Computed values

RuTa4S8 [P63/mmc] by r²SCAN => rigidity modulus 78.5 GPa, tensile modulus 190 GPa, ν 0.21, density 7.84 g/cm³, B 108 GPa, universal elastic anisotropy index 0.10
CaNdNiO4 [I4mm] by r²SCAN => rigidity modulus 88 GPa, tensile modulus 225 GPa
tetragonal LaOPb [P4/nmm, tetragonal] by r²SCAN => rigidity modulus 26 GPa, tensile modulus 68 GPa
Sr2SnS5 [P21212] by r²SCAN => rigidity modulus 27.7 GPa, tensile modulus 69.4 GPa, ν 0.25, density 3.95 g/cm³, B 46.8 GPa, universal elastic anisotropy index 0.22 [expt.: Sr2SnS5 (orthorhombic): density 4 g/cm³ (X-ray density)]
monoclinic C10H12Cl2CuO6 [C2/c, monoclinic] by r²SCAN+rVV10 => rigidity modulus 10.4 GPa, tensile modulus 27.2 GPa, ν 0.32, density 1.96 g/cm³, B 17.2 GPa, universal elastic anisotropy index 14
triclinic CaFeO14P4V [P1, triclinic] by r²SCAN+U => rigidity modulus 36.6 GPa, tensile modulus 92.1 GPa, ν 0.26, density 3.12 g/cm³, B 56.3 GPa, universal elastic anisotropy index 1.6
monoclinic Ca2MgPd2 [C2/c, monoclinic] by r²SCAN => rigidity modulus 23.4 GPa, tensile modulus 61.6 GPa, ν 0.32, density 4.62 g/cm³, B 55.4 GPa, universal elastic anisotropy index 0.14
BiAuOS [P21] by r²SCAN => rigidity modulus 11.8 GPa, tensile modulus 30.3 GPa, ν 0.28, density 8.76 g/cm³, B 22.2 GPa, universal elastic anisotropy index 8.0
x-Ca2O4Si [P21/c, monoclinic] by r²SCAN => rigidity modulus 26.1 GPa, tensile modulus 70.5 GPa, ν 0.35, density 2.88 g/cm³, B 65.0 GPa, universal elastic anisotropy index 4.1 [expt.: Ca2O4Si (form I, monoclinic, P21/c): density 3.27 g/cm³; Ca2O4Si (phase not stated): Young's modulus 140 GPa]
Ti2TeS3 [Pm] by r²SCAN+rVV10 => rigidity modulus 21.4 GPa, tensile modulus 52.7 GPa, ν 0.23, density 4.07 g/cm³, B 26.6 GPa, universal elastic anisotropy index 3.4
hexagonal Bi3NSc5 [P63/mcm, hexagonal] by r²SCAN => rigidity modulus 38.0 GPa, tensile modulus 96.7 GPa, ν 0.27, density 7.49 g/cm³, B 70.6 GPa, universal elastic anisotropy index 0.21
tetragonal Pd7Si2Y [I4/mmm, tetragonal] by r²SCAN => rigidity modulus 51.7 GPa, tensile modulus 140 GPa, ν 0.35, density 9.21 g/cm³, B 158 GPa, universal elastic anisotropy index 0.88
cubic AgAuMg2 [Fm-3m, cubic] by r²SCAN => rigidity modulus 33.8 GPa, tensile modulus 89.3 GPa, ν 0.32, density 8.31 g/cm³, B 82.9 GPa, universal elastic anisotropy index 2.5
orthorhombic LiMo2O4 [Imma, orthorhombic] by r²SCAN+U => rigidity modulus 45 GPa, tensile modulus 115 GPa
cubic Cr3NZn2 [P4132, cubic] by r²SCAN => rigidity modulus 94.6 GPa, tensile modulus 229 GPa, ν 0.21, density 6.92 g/cm³, B 131 GPa, universal elastic anisotropy index 0.01
BaPbLa2Ni2Ru2O12 [R-3] by r²SCAN => rigidity modulus 66 GPa, tensile modulus 175 GPa
monoclinic Ag2S4SbY [P2/m, monoclinic] by r²SCAN => rigidity modulus 18.9 GPa, tensile modulus 51.9 GPa, ν 0.37, density 5.39 g/cm³, B 66.3 GPa, universal elastic anisotropy index 2.1
trigonal AgPd2S3 [P-3m1, trigonal] by r²SCAN => rigidity modulus 21.9 GPa, tensile modulus 59.2 GPa, ν 0.35, density 6.26 g/cm³, B 66.2 GPa, universal elastic anisotropy index 1.3
La3SeS3 [R-3] by r²SCAN+rVV10 => rigidity modulus 32.3 GPa, tensile modulus 83.9 GPa, ν 0.30, density 5.11 g/cm³, B 69.5 GPa, universal elastic anisotropy index 0.06
cubic Ni2O7Sc2 [Fd-3m, cubic] by r²SCAN+U => rigidity modulus 139 GPa, tensile modulus 347 GPa, ν 0.25, density 5.02 g/cm³, B 232 GPa, universal elastic anisotropy index 0.00
orthorhombic Pt3Rb2S4 [Fmmm, orthorhombic] by r²SCAN => rigidity modulus 10 GPa, tensile modulus 28 GPa
BaAg3In4 [P4/mmm] by r²SCAN => rigidity modulus 17.3 GPa, tensile modulus 46.8 GPa, ν 0.35, density 7.41 g/cm³, B 51.3 GPa, universal elastic anisotropy index 0.76
CdAs2 [P41212] by r²SCAN+rVV10 => rigidity modulus 21.9 GPa, tensile modulus 57.7 GPa, ν 0.32, density 5.37 g/cm³, B 52.6 GPa, universal elastic anisotropy index 0.25 [expt.: CdAs2 (tetragonal, I4122): density 5.88 g/cm³]
orthorhombic Ca3CrO4 [Pmmm, orthorhombic] by r²SCAN => rigidity modulus 79 GPa, tensile modulus 194 GPa
Ba3FeSb2O6 [C2/m] by r²SCAN+U => rigidity modulus 45.5 GPa, tensile modulus 114 GPa, ν 0.25, density 6.42 g/cm³, B 76.8 GPa, universal elastic anisotropy index 0.39
tetragonal Li3S4Sb [I-42m, tetragonal] by r²SCAN => rigidity modulus 14.3 GPa, tensile modulus 37.2 GPa, ν 0.30, density 2.58 g/cm³, B 31.5 GPa, universal elastic anisotropy index 1.1
monoclinic Ag2Pd3Pt3 [C2/m, monoclinic] by r²SCAN => rigidity modulus 51.0 GPa, tensile modulus 140 GPa, ν 0.37, density 14.9 g/cm³, B 186 GPa, universal elastic anisotropy index 1.5
orthorhombic CuNa2O2 [Immm, orthorhombic] by r²SCAN+U => rigidity modulus 26 GPa, tensile modulus 70 GPa
tetragonal AuIrTiZn [P4mm, tetragonal] by r²SCAN => rigidity modulus 67.4 GPa, tensile modulus 179 GPa, ν 0.33, density 13.6 g/cm³, B 171 GPa, universal elastic anisotropy index 0.27
triclinic C19H25NO8 [P1, triclinic] by r²SCAN+rVV10 => rigidity modulus 5.8 GPa, tensile modulus 14.9 GPa, ν 0.29, density 1.39 g/cm³, B 10.7 GPa, universal elastic anisotropy index 3.7
SbO(PO4) [C2/c] by r²SCAN+rVV10 => rigidity modulus 51 GPa, tensile modulus 131 GPa
orthorhombic O2Ta3 [Aem2, orthorhombic] by r²SCAN => rigidity modulus 97.8 GPa, tensile modulus 253 GPa, ν 0.29, density 13.4 g/cm³, B 203 GPa, universal elastic anisotropy index 0.37